First-principles data

At the PBEsol level, Hf3TiMo2Pt2 (I4mm) shows a volume of the conventional unit cell of 273.2 Å³ and a number of atoms in the cell of 16. According to SCAN, h-ScN (P63/mmc) has a volume of the unit cell of 53.76 Å³ and a number of formula units Z of 2. At the r2SCAN+D4 level, ZrTe₂Se (P2₁/m) shows a volume of the conventional unit cell (Z = 2) of 227.5 Å³. At the PBE level, Hf₄Ge₃Sn (R3m) shows a unit cell volume (hexagonal axes, 24 atoms) of 512.7 Å³ and a volume per atom of 21.36 Å³. According to PBE, Pb3Ge (C2/m) has a unit cell volume (Z = 4) of 464.8 Å³. According to PBEsol, Ti₂HfSiO₈ (Pmmm) has a unit-cell volume of 125.2 Å³ and a number of atoms in the cell of 12. At the r2SCAN level, AuTi₂Mg (P4/mmm) shows a unit cell volume (Z = 5) of 353.0 Å³ and a volume per atom of 17.65 Å³. According to PBEsol, CuZn₄Ca (Cmmm) has a conventional cell volume (Z = 2) of 195.7 Å³ and a volume per atom of 16.31 Å³. At the HSE06 level, CaTa₂O₆ (calcium metatantalate) (Pmma) shows a unit-cell volume of 264.8 Å³ and a number of formula units Z of 2. According to r2SCAN, Ca₆N₃ClF₂ (P-3m1) has a unit cell volume of 197.3 Å³, a number of atoms in the cell of 12 and a volume per atom of 16.44 Å³. According to PET-OMat-S (machine-learned potential), B₂Al₃As₄Sb (Imm2) has a unit cell volume (20 atoms) of 412.4 Å³. At the MACE-MPA-0 (machine-learned potential) level, Al₂InScSe₆ (R3) shows a unit cell volume (hexagonal axes) of 692.6 Å³ and a number of formula units Z of 3.